Simulation summary

MS-PBEl predicts that intermetallic Fe2MnPd (Fm-3m, cubic) (P = 10 GPa) (remark: doubtful: the cell isn't fully relaxed) has a DOS within ~0.2 eV of E_F of 0.925 states/eV per atom, a Fermi-surface average of v_F of 2.652 10⁵ m/s, a spin polarization around the Fermi energy of -22.40 % and a maximum spin magnetic moment on a single atom of 2.853 μB.

r²SCAN gives the radium protactinium oxide Ra3PaO6 (R-3, rhombohedral) a plasma energy of 0.38 eV, a square root of the mean-square Fermi velocity of 0.52 ×10⁵ m/s, a resistivity–mean free path product (ρλ) of 180 ×10⁻¹⁶ Ω m², an ω_p,min of 0.35 eV, a maximum Drude plasma frequency of 0.40 eV and a best-axis ρλ of 171 ×10⁻¹⁶ Ω m².

r²SCAN gives Rb24La7ReSb16O48 (Cm, monoclinic) (remark: the magnetic order is undecided) a magnetic moment of 0.04 Bohr magnetons per atom.

r²SCAN predicts that intermetallic Ca2Rh3CuSn4 (P-4m2, tetragonal) has a real permittivity ε′ at 633 nm of -6.4 and an optical dielectric constant (imaginary part, 633 nm) of 9.1.

r²SCAN predicts that intermetallic Y2Hg2In (P4/mbm, tetragonal) has an E_f of -0.58 eV/atom.

r²SCAN+rVV10 shifted to the HSE06 gap gives CsDy(C2O4)(SO4)·H2O (P21/c) a 589 nm refractive index for polarization 34° off the c-axis of 1.58, an index of refraction for b-polarized light (589 nm) of 1.62 and a n (λ = 589 nm, E at 51° to a) of 1.69.

r²SCAN predicts that LaIr2Si4 (Pnma) has an average interband contribution to Im(ε) in the 800–2500 nm range of 19.

r²SCAN+U predicts that the sodium lithium manganese fluoride Na2LiMnF5 (Ima2, orthorhombic) has a D_calc of 3.02 g/cm^3 and a decomposition energy ΔE_d (compound minus competing phases) of 49 meV atom⁻¹.

r²SCAN+U predicts that the potassium cobalt oxide K6Co2O5 (P4_2/mnm, tetragonal) has a magnetic moment of 0.00 Bohr magnetons per atom.

GGA-PBEsol predicts that the rubidium silver yttrium chloride RbAg2YCl6 (R-3, rhombohedral) has an E_f of -1.54 eV/atom.

GGA-PBEsol gives the lanthanum aluminum nitride LaAlN2 (P2_12_12_1, orthorhombic) an E_f of -1.30 eV/atom.

r²SCAN+rVV10 predicts that Sn3TeSe8 (R-3m, rhombohedral) has a √⟨u_c²⟩ of Sn at 298 K of 0.146 Å, a Sn RMS displacement ⊥ c at 298 K of 0.096 Å, a √⟨u_c²⟩ of Te at 298 K of 0.141 Å, a Te RMS displacement ⊥ c at 298 K of 0.093 Å, a √⟨u_c²⟩ of Se at 298 K of 0.123 Å and a Se RMS displacement ⊥ c at 298 K of 0.112 Å.

r²SCAN predicts that intermetallic Sc2Ga2Al3 (C2/m, monoclinic) has an electronic DOS at the Fermi energy of 0.45 per eV per atom.

r²SCAN gives Mn2Co2GeSi (Pmc2_1, orthorhombic) a single-crystal elastic constant C11 of 266 GPa, a single-crystal elastic constant C12 of 153 GPa, a single-crystal elastic constant C13 of 99.4 GPa, a single-crystal elastic constant C22 of 297 GPa, a single-crystal elastic constant C23 of 124 GPa and a single-crystal elastic constant C33 of 204 GPa.

r²SCAN predicts that the barium palladium aluminum phosphide Ba2Pd6AlP (R-3m, rhombohedral) has a mean atoms-in-molecules (AIM) charge on Ba of 1.33 e, a mean atoms-in-molecules (AIM) charge on Pd of -0.68 e, a mean atoms-in-molecules (AIM) charge on Al of 1.74 e and a mean atoms-in-molecules (AIM) charge on P of -0.32 e.

r²SCAN+rVV10 gives N-terminated ε-TaN-type TaN (11−21) with a Bi (0001) overlayer a reversible work per unit area to separate the interface into two free surfaces of 1.01 J/m2, an adhesion work (no more than twice the surface energy of the metal) of 0.622 J/m2, a contact angle of 0 degrees and an interfacial separation of 1.64 Å.

r²SCAN with HSE06 band edges predicts that interstitial Ti in Lu2Ti4O11 (C2/c) (in the growth that favours it most) (remark: further charges may be stable) has a midgap formation energy of -3.48 eV.

LDA gives intermetallic VNi5 (C2/m, monoclinic) (uniaxial strain ε = +1.5% along [001]) a calculated electronic band gap of 0.00 eV.

r²SCAN+U predicts that VAs3O9 (Cc) has an energy separation to the next valence band of the same spin of 0.07 eV.

r²SCAN+U gives the cesium cerium iodide CsCeI4 (C2/c, monoclinic) a convex hull distance ΔE_hull of 58 meV atom⁻¹ and a D_calc of 4.42 g/cm^3.

r²SCAN gives a (021)-oriented surface of magnesium niobium oxide Mg2Nb2O7 (C2/m, monoclinic) (outermost layer O, subsurface O, from the bulk band edges) an E_vac − E_VBM of 8.64 eV.

HSE06+SOC gives electrons as charge carriers in strontium tungsten oxide Sr3W2O9 (C2/c, monoclinic) an absolute Seebeck coefficient S(T = 900 K) at doping level N = 1e+18 cm⁻³ of -703 μV K⁻¹, an absolute Seebeck coefficient S(T = 900 K) at doping level N = 1e+19 cm⁻³ of -505 μV K⁻¹, an absolute Seebeck coefficient S(T = 900 K) at doping level N = 1e+20 cm⁻³ of -312 μV K⁻¹ and an absolute Seebeck coefficient S(T = 900 K) at doping level N = 1e+21 cm⁻³ of -152 μV K⁻¹.

r²SCAN+rVV10 predicts that C10H24Ga2I6P2 (P-1, triclinic) has an electron effective mass m* of 2.40 m_0.

r²SCAN predicts that amorphous ZrFe alloy (atomic ratio Zr:Fe = 72:28) (remark: a learned potential made the glass) has a material density of 6.81 g/cm^3.